Computed values

We ran r2SCAN meta-GGA on MgMn$_3$Fe$_3$P$_4$ (magnesium manganese iron phosphide) [P$\bar{6}$m2, No. 187] and found that its convex hull distance ΔE$_{hull}$ is 134 meV atom⁻¹, its cohesion energy is 3.98 eV/atom, its density of states at the Fermi energy is 0.41 per eV per atom, its γ$_{bare}$ is 10.6 mJ/(mol K²) and its density ρ is 5.71 g/cm3.
As measured, NbSn2 (Fddd) has a density of 8.08 g/cm³. When the Nb-Sn compound NbSn$_2$ [Fddd, No. 70] is calculated with r2SCAN meta-GGA, the convex hull distance ΔE$_{hull}$ is 0.0 meV atom⁻¹, the cohesion energy is 4.43 eV/atom, the density of states at the Fermi energy is 0.54 per eV per atom, the γ$_{bare}$ is 3.78 mJ/(mol K²), the density ρ is 8.12 g/cm3 and the energy of formation including the spin-orbit interaction is -0.113 eV/atom.